We ran r2SCAN with HSE06's shift on amorphous In21.9Sn11.3Ga4.5O62.3 (remark: a learned potential made the glass) and found that its optical constant n at 633 nm is 2.101.